Formula  Symmetry  Method  Remark  Result
Zn$_4$MnTe$_5$  I-4  r²SCAN+rVV10  -  net magnetic moment 0.00 μB per formula unit
KLiLa5MoTc4O18  Pc  DFT-HSE06  the magnetic order is undecided  net magnetic moment 3.0 μB per formula unit
KAu$_4$Sn$_2$  I4/mcm  DFT-r2SCAN  -  total magnetic moment 0.00 μB per formula unit
W$_8$B$_2$C$_7$  R-3m  DFT-r2SCAN  -  magnetic moment 0.00 μB per formula unit
Hg$_4$Nb$_3$S$_6$  P-62m  DFT-r2SCAN  -  total spin moment 0.00 μB per formula unit
Cs$_2$AgU$_2$S$_6$  C2/m  r²SCAN+rVV10  -  total magnetic moment 3.00 μB/formula unit
TlNdSe$_2$  R-3m  r²SCAN+rVV10  4f moments left out  net moment m per formula unit 0.00 Bohr magnetons
Mn2Fe5Co  C2/m  DFT-PBE  another spin order may be lower  net moment m per formula unit 14.70 Bohr magnetons
MoIn15Al16Sb32  P-42m  r²SCAN+rVV10  the magnetic order is undecided  magnetic moment 3.00 μB per formula unit
NbMn2Ni  R-3m  DFT-PBE  another spin order may be lower  magnetic moment 3.95 μB/formula unit
L10 VPt  -  DFT-r2SCAN  -  net magnetic moment 0.00 μB/formula unit
Pt2O2(SeO3)  Cmc21  r²SCAN+rVV10  the magnetic order is undecided  magnetic moment 0.58 μB/formula unit